DFT results

HSE06 gives BNaO₄Si in P6₃, hexagonal a high-frequency dielectric constant of 2.49, a RI of 1.58, a birefringence magnitude of 0.007, a reflectivity below the band gap of 0.050 and a high-frequency polarizability α∞ of 5.68 Å³ per formula unit. As measured, BNaO4Si (isometric) has a refractive index of 1.572 (at 589 nm). HSE06 gives rhombohedral Al₄C₃ a high-frequency dielectric constant of 7.07, a RI of 2.66, a birefringence magnitude of 0.182, a reflectivity below the band gap of 0.206 and a high-frequency polarizability α∞ of 12.8 Å³ per formula unit. In the lab, it shows a refractive index of 2.7 (at 589 nm, single value).